Simulation summary

- cubic SnSr₆O₈ (Fm3̄m, #225): TASK theoretical excess of the least direct gap over the band gap in TASK 0.14 eV
- wurtzite InP: TASK theoretical excess of the least direct gap over the band gap in TASK 0.00 eV
- monoclinic AlCdCuS₃ (Cm, #8): TASK theoretical excess of the least direct gap over the band gap in TASK 0.00 eV
- orthorhombic SnBa₂Se₂S₂ (Ama2, #40): TASK theoretical excess of the least direct gap over the band gap in TASK 0.20 eV
- cubic Sn₂Al₃LaO₈ (Pn3̄m, #224): TASK theoretical excess of the least direct gap over the band gap in TASK 0.23 eV